Compound & Symmetry & Functional & Result \\
\hline
Cs$_2$KTaS$_4$ & #19 & r²SCAN & unit cell volume (Z = 4) 1100 Å³; volume per atom 34.37 Å³ \\
Co8Ga2NdY & P6/mmm & PBE & conventional cell volume 175.4 Å³; number of formula units Z 1 \\
Pd$_4$PtSb$_2$ & #123 & r²SCAN & volume of the unit cell (7 atoms) 123.0 Å³ \\
Na2ThF6 & P321 & r2SCAN+rVV10 & cell volume V (Z = 1) 115.1 Å³ \\